AMSET without the carriers' screening of phonons (r2SCAN's bands fitted to HSE06's, with spin-orbit coupling) gives AlCd2CuTe4 [I-42m, #121] a mobility of holes at 900 K by AMSET of 18 cm²/(V s), a peak power factor with holes at 900 K by AMSET of 17.6 μW/(cm K²), a Seebeck coefficient with 10¹⁹ holes per cm³ at 900 K by AMSET of 441 μV/K, a peak figure of merit with holes at 900 K for an assumed lattice of 0.94, a mobility of holes at 900 K by AMSET along the second-best axis of 17 cm²/(V s) and a rate at which polar phonons scatter holes in the pure crystal at 900 K of 135.1 per ps.

r²SCAN gives Au5Ag4Cu2 [Pbam, #55] a formation energy of -0.05 eV per atom.

r²SCAN predicts that V2IrGe [P21/m] has a calculated band gap with spin-orbit coupling of 0.00 eV.

HSE06 predicts that W8Sn2Se11S12 [P-3, #147] has a calculated band gap of 0.79 eV.

r²SCAN gives Ga2In2Ca [I4/mmm, #139] a states at the Fermi level per eV per atom of its element (Ca 3d) of 0.15, a states at the Fermi level per eV per atom of its element (In 5s) of 0.084, a states at the Fermi level per eV per atom of its element (In 5p) of 0.14, a states at the Fermi level per eV per atom of its element (Ga 4s) of 0.058 and a states at the Fermi level per eV per atom of its element (Ga 4p) of 0.19.

r2SCAN+U gives Cu2N4H12SO4 [P-42_1c, #114] a calculated band gap of 3.49 eV.

r²SCAN gives Sn3Ti2O10 [Cmm2, #35] a refractive indices for light polarised (along a) of 2.227, a refractive indices for light polarised (along b) of 2.170 and a refractive indices for light polarised (along c) of 2.331.

r²SCAN gives a neutral Sc vacancy in Sc4CdZnO8 [F-43m] (28-atom cell) a net spin moment of the cell of 3 μB and a largest spin moment on one atom of 0.552 μB.

r2SCAN+U and HSE06 predicts that CrFeLaCaO6 [Pc, #7] has an electronic permittivity of 5.71, an ionic permittivity of 36.6, a refractive index of 2.39, a birefringence of 0.097, a reflectance below the gap of 0.168 and an electronic polarisability of 16.6 Å³ per formula unit.

PBEsol predicts that ZnScSe2 [R-3m] (on the lattice of MgScSe2) has a density of states within about 0.2 eV of the Fermi level of 0.589 states/eV per atom, a mean Fermi velocity of 3.051 10⁵ m/s, a Drude plasma energy (mean over directions) of 2.901 eV, a Drude plasma energy (in the basal plane) of 2.566 eV, a Drude plasma energy (along c) of 3.475 eV and a resistivity times mean free path, ρλ (mean over directions) of 20.92 10⁻¹⁶ Ω m².

r2SCAN+rVV10 with HSE06 band edges predicts that I4mm BaSrTi2O6(100) [perovskite (110)] on F-43m ZnS(110) has a valence offset (film less substrate) of -1.45 eV and a conduction offset (film less substrate) of -1.54 eV.

r2SCAN + SOC predicts that conduction electrons in scheelite-type VLuO4 has a Seebeck coefficient at 900 K (doping 1e+18 per cm³) of -791 μV/K, a Seebeck coefficient at 900 K (doping 1e+19 per cm³) of -592 μV/K, a Seebeck coefficient at 900 K (doping 1e+20 per cm³) of -396 μV/K and a Seebeck coefficient at 900 K (doping 1e+21 per cm³) of -210 μV/K.

r2SCAN+rVV10 predicts that C15H15MnN4O5 [P-1, #2] has an energy above hull of 241 meV/atom, a cohesive energy of 4.98 eV/atom and a density of 1.66 g/cm³.

r²SCAN gives Fe5IrSi2 [P-4m2] a states at the Fermi level of 0.62 per eV per atom.

r2SCAN+rVV10 predicts that HgCs2Br4 [Pnma, #62] has an electrons per atom (filled shells, Cs 5p) of 6.0, a band centre from the valence band top (filled shells, Cs 5p) of -6.85 eV, an electrons per atom (filled shells, Hg 5d) of 10, a band centre from the valence band top (filled shells, Hg 5d) of -5.61 eV, an electrons per atom (filled shells, Br 4p) of 5.6 and a band centre from the valence band top (filled shells, Br 4p) of -1.15 eV.

DD-r2SCANH with spin-orbit coupling gives LuCuSe2 [C2/m] a calculated band gap of 2.08 eV.

r²SCAN gives the (001) surface of Na2Pr4O2Cl9 [P21/m] (ending in Cl over 2 Na) an outer atoms move out from slab middle (Cl) of -0.01 Å.

r²SCAN gives Lu2Ti2O7 [C2/m] an electron density of states mass of 10 m_e, an effective density of conduction states at 300 K of 8.1e+20 per cm³, a distance to the next conduction band of 0.00 eV, a hole mass of 1.8 m_e, a hole density of states mass of 2.1 m_e and an effective density of valence states at 300 K of 7.6e+19 per cm³.

PBEsol+DMFT at 600 K with a fixed double counting, paramagnetic predicts that Pd10Ni5B2 [I4/m, #87] (double counting: fixed, bands: pbesol, kelvin: 600) has a paramagnet's gap by DMFT of 0.0 eV, a paramagnet's largest lasting local moment along one axis by DMFT of 0.64 μB and a largest instantaneous local moment along one axis by DMFT of 1.06 μB.

r²SCAN predicts that ScGaZnO4 [R3m] (-0.75% biaxial strain in the (0001) plane) has a lowest optical phonon at the zone centre (negative if imaginary) of 104.0 cm⁻¹, a mean electronic relative permittivity of 4.030, a long-wavelength refractive index (mean over directions) of 2.007 and a birefringence (extraordinary less ordinary index) of -0.027.

r²SCAN predicts that AgCa2 [C2/m, #12] has a permittivity at 633 nm (ε1) of -9.6 and a permittivity at 633 nm (ε2) of 5.0.

HSE06 predicts that C6H12Br2N4NiO2 [P2_1/c, #14] has a calculated band gap of 4.53 eV.

MACE-MPA-0 (machine-learned potential) predicts that SnZnAuRu [F-43m, #216] has a formation energy of 0.07 eV per atom.

r²SCAN gives In2Au [Fm-3m, #225] a mean on site force constant (Au) of 93 N/m and a mean on site force constant (In) of 77 N/m.

PBEsol gives SiO2 [C222_1, #20] (+3.6% [100]/[010] shear strain) a lowest optical phonon at the zone centre (negative if imaginary) of 42.41 cm⁻¹, a mean electronic relative permittivity of 2.230 and a long-wavelength refractive index (mean over directions) of 1.493. When unstrained SiO2 (amorphous) is measured, the electronic permittivity is 2.15 (high-frequency dielectric constant) and the refractive index is 1.46 (glass).

r2SCAN+rVV10 gives PtLaSb [F-43m, #216] a bulk over shear modulus of 3.18, a longitudinal sound speed of 3.77 km/s, a transverse sound speed of 1.77 km/s, a mean sound speed of 2.00 km/s, a Debye temperature of 200 K and a minimum lattice thermal conductivity of 0.46 W/(m K).

r2SCAN+U gives Ti4NaO8 [P-1, #2] a magnetisation of 0.079 T.

r²SCAN predicts that Zn10AuAg4 [C2/m, #12] has a unscreened plasma energy of free electrons of 7.93 eV, a least unscreened plasma energy over polarisations of 7.60 eV, a lowest plasmon of 9.64 eV, a plasmonic quality −ε1/ε2 at 633 nm of 2.1, a sunlight absorbed by an opaque piece of 18 % and a daylight through a 10 nm film of 30 %.

r2SCAN+rVV10 predicts that Tl4K3RbBr8 [R-3m, #166] has an energy above hull of 22 meV/atom, a cohesive energy of 3.00 eV/atom, a density of 4.75 g/cm³ and a formation energy with spin-orbit coupling of -1.401 eV/atom.

HSE06 + SOC gives holes in Ti3La2O9 [P-1, #2] a Seebeck coefficient at 900 K (doping 1e+18 per cm³) of 796 μV/K, a Seebeck coefficient at 900 K (doping 1e+19 per cm³) of 598 μV/K, a Seebeck coefficient at 900 K (doping 1e+20 per cm³) of 400 μV/K and a Seebeck coefficient at 900 K (doping 1e+21 per cm³) of 205 μV/K.

PET-OMat-S (machine-learned potential) predicts that MgAl2O4 spinel [Fd-3m] (-4.5% uniaxial strain along [111]) has an energy relative to the unstrained cell of 21.34 meV/atom and a uniaxial stress, positive in tension of -15.63 GPa.

r2SCAN+U gives Ta3TiO6 [R-3, #148] a formation energy of -2.84 eV per atom.